NiMn2Ti3(PO4)6 (#146), at 600 kelvin; r²SCAN+U; median mean free path of heat-carrying phonons 13 nm; median group velocity of heat-carrying phonons 3.8 km s⁻¹; median phonon lifetime (heat-carrying modes) 3.6 ps
OsSbS (#14), at 300 kelvin; r2SCAN; median mean free path of heat-carrying phonons 130 nm; median group velocity of heat-carrying phonons 2.9 km s⁻¹; median phonon lifetime (heat-carrying modes) 42 ps
RbGa3(SeO3)2F6 (#186), at 300 kelvin; r2SCAN; median mean free path of heat-carrying phonons 4.5 nm; median group velocity of heat-carrying phonons 1.8 km s⁻¹; median phonon lifetime (heat-carrying modes) 2.6 ps
antimony selenoiodide (#62), at 600 kelvin; r²SCAN+rVV10; median mean free path of heat-carrying phonons 6.0 nm; median group velocity of heat-carrying phonons 1.4 km s⁻¹; median phonon lifetime (heat-carrying modes) 4.3 ps